{"formula": "KNaTl2Cl4", "sg": "P2/m", "xc": "mBEEF", "unit cell volume [Å³]": 245.8, "number of atoms in the cell": 8, "volume per atom [Å³]": 30.73}
{"formula": "LaKSeTe", "sg": "R3m", "xc": "HSE06", "unit cell volume (hexagonal axes, Z = 3) [Å³]": 428.8}
{"formula": "PuInBi2", "sg": "P4/mmm", "xc": "r2SCAN", "unit cell volume [Å³]": 113.2, "number of formula units Z": 1}
{"formula": "CuAu7Ag2", "sg": "C2", "xc": "EAM (force field)", "unit cell volume (Z = 2) [Å³]": 328.0}